Calculated properties

## Ag2HgSiS4 [Pmn21], mercury-site lithium (Li_Hg), in the growth that favours it most
r2SCAN with HSE06 band edges results
formation energy with the Fermi level at midgap: -0.08 eV

## amorphous Sn66Mg25Si9 oxide
r2SCAN+rVV10 results
remark: a learned potential made the glass
Cahill–Pohl κ_min at 300 K: 1.0 W/(m K)
Cahill-Pohl lower limit to the thermal conductivity at high T: 1.1 W/(m K)
v_L: 5.35 km s⁻¹
transverse acoustic velocity: 2.85 km s⁻¹

## Y2Au3InAl4 [P-4m2]
r²SCAN results
real dielectric function ε_1(633 nm): 2.0
imaginary part of the dielectric function at 633 nm: 15

## CsHg3Cd3GeAs3Se12 [R3]
r2SCAN+rVV10 results
density: 5.83 g cm⁻³
formation energy with respect to competing phases: 14 meV atom⁻¹
cohesive energy: 2.74 eV atom⁻¹

## Na2BaCeSe4 [P2/m]
r2SCAN+rVV10 results
main component V_zz of the EFG tensor at Ba: -6.87 ×10²¹ V/m²
EFG asymmetry (Ba): 0.93
magnitude of the Ba quadrupole coupling constant: 39.2 MHz
frequency of the uppermost Ba NQR line: 22.2 MHz

## SrNiO3 [P63mc]
r2SCAN+U results
ab-plane effective electron mass: 2.5 mₑ
electron effective mass m_e* along the c direction: 1.4 mₑ

## Zr4Ni2H9 [P-1], neutral zirconium vacancy defect (Vac_Zr), site 2i at 0.25 0.4 0.58, Zr-rich
r²SCAN results
formation energy before relaxation: 3.47 eV
change in total magnetization: 0.0 μ_B

## Rb2Y2NpS6 [C2/m]
r2SCAN+rVV10 results
main component V_zz of the EFG tensor at Rb: -5.45 ×10²¹ V/m²
EFG asymmetry (Rb): 0.07
magnitude of the Rb quadrupole coupling constant: 17.6 MHz
frequency of the uppermost Rb NQR line: 8.81 MHz
main component V_zz of the EFG tensor at Y: 2.53 ×10²¹ V/m²
EFG asymmetry (Y): 0.14